1. AgTe₃ in Im3̄m, cubic: r²SCAN+rVV10 mean Bader charge (Ag) 0.22 e, mean Bader charge (Te) -0.07 e
2. Y₈Sn₅Sb in I4̄, tetragonal: r2SCAN volume 28.6 Å³ per atom